plutonium monobismuthide (PuBi) in Fm-3m, cubic
functional: DFT-PBEsol
current-weighted MFP at 300 K: 3.6 nm
absolute value of the transport spin polarization: 0.0 %